DFT results

formula, space group, case, theory, calculated E_gap [eV]
In2GaAs2Sb, P-3m1, +3.38% shear strain between [0001] and [1-100], HISS+SOC, 0.00
HfZrMoAu, P4mm, -, r2SCAN, 0.00
Ba₃In₂Si₃, Cmcm, -, HSE06, 0.00
Ac₄Cu₄O₄SeS₃, I4mm, -, PBEsol, 1.51
SrTeO4, Pbcn, -, GW (G0W0@r2SCAN), 5.36
NaAlPH, P6₃mc, at 5 GPa, LDA, 1.83
NiTaO₄, P2/c, -, HSE06, 1.57
Y₅BiTe₄, Immm, -, HSE06, 0.00
TlCr₃O₈, C2/m, -, r2SCAN+U, 1.89
CsYHgBr₆, P312, -, evGW@r2SCAN, 5.13
InAu₂Bi, Amm2, -, r2SCAN, 0.00
V₅Ni, Cmmm, at 1.5 GPa, PBEsol, 0.00